First-principles data

Q: What does r2SCAN meta-GGA give for AgAsOSe (space group No. 4)?
A: The electron density-of-states effective mass is 0.73 m_e, the effective density of states at the conduction band edge at 300 K is 1.6e+19 cm⁻³, the energy difference between the first and second conduction bands is 0.05 eV, the effective mass (holes) is 1.4 m_e, the hole DOS effective mass is 2.0 m_e and the VB effective density of states at 300 K is 7.3e+19 cm⁻³.

Task: estimate the r2SCAN+SOC result for Hf substituting for Y in Mg3Y3CuSi2 (space group P-62m) (1 in 9).
Answer: average DOS within approximately ±0.4 eV of the Fermi level 0.382 states/eV per atom

Task: estimate the r2SCAN meta-GGA result for Dy2Tl (space group Pmmn) (remark: 4f levels left out).
Answer: density of states at the Fermi level with spin-orbit coupling 0.49 per eV per atom

Q: What does r2SCAN meta-GGA give for V14WMo (space group Cmmm)?
A: The second-order elastic constant C11 is 274 GPa, the second-order elastic constant C12 is 99.8 GPa, the second-order elastic constant C13 is 116 GPa, the second-order elastic constant C22 is 230 GPa, the second-order elastic constant C23 is 154 GPa and the second-order elastic constant C33 is 239 GPa.

Task: estimate the HSE06 hybrid DFT result for Rb2NaAl3F12 (space group No. 11).
Answer: calculated electronic band gap 9.3 eV

Task: estimate the r2SCAN meta-GGA result for Er2Co3Ge5 (space group No. 15).
Answer: Er 5d projected DOS at the Fermi level (states/eV per Er atom) 0.38, Co 3d projected DOS at the Fermi level (states/eV per Co atom) 0.67, Ge 4s projected DOS at the Fermi level (states/eV per Ge atom) 0.021 and Ge 4p projected DOS at the Fermi level (states/eV per Ge atom) 0.19

Q: What does SG4 give for luzonite-type InGa3As4?
A: The formation enthalpy is -0.2 eV atom⁻¹.

Task: estimate the DFT-LDA result for a freestanding sheet of HfSSe (two layers, parallel, Se over Hf).
Answer: bilayer E_bind per unit area 0.153 J m⁻²

Task: estimate the DFT (PBEsol) result for BaSr5Au4Zn4As8 (space group No. 12).
Answer: average volume per atom 24 Å³/atom

Task: estimate the r2SCAN meta-GGA result for BiCrS2 (space group No. 166).
Answer: maximum integrated spin magnetization within an atomic sphere 2.74 μB

Q: What does r2SCAN meta-GGA give for Mg5Pd (space group No. 51)?
A: The unscreened Drude ħω_p is 6.07 eV, the unscreened plasma energy (minimum over polarisation directions) is 5.82 eV, the position of the lowest plasmon resonance is 10.65 eV, the −ε′/ε″ (633 nm) is 1.8, the total solar absorptance of an opaque surface is 17 % and the luminous transmittance of a 10 nm thick film is 27 %.

Task: estimate the HSE06 hybrid DFT result for Ba2HfO4 (space group No. 139).
Answer: net magnetic moment μ 0.0 Bohr magnetons per atom